Formula  Symmetry  Functional  Result
Y2Ru5GeSi2  P4/mbm  r2SCAN  Y-4d N(E_F) per eV per Y atom 0.24; Ru-4d N(E_F) per eV per Ru atom 0.37; Ge-4s N(E_F) per eV per Ge atom 0.009; Ge-4p N(E_F) per eV per Ge atom 0.13; Si-3p N(E_F) per eV per Si atom 0.097
K3Cu2Br7  I4/mmm  r2SCAN+U+rVV10  Cu-3d N(E_F) per eV per Cu atom 0.36; Br-4p N(E_F) per eV per Br atom 0.25
Sr3IrSn3  C2/m  r2SCAN  Sr-4d N(E_F) per eV per Sr atom 0.40; Ir-5d N(E_F) per eV per Ir atom 0.70; Sn-5s N(E_F) per eV per Sn atom 0.028; Sn-5p N(E_F) per eV per Sn atom 0.45
FeRhAs  P21/m  r2SCAN  Fe-3d N(E_F) per eV per Fe atom 0.33; Rh-4d N(E_F) per eV per Rh atom 0.23; As-4s N(E_F) per eV per As atom 0.019; As-4p N(E_F) per eV per As atom 0.13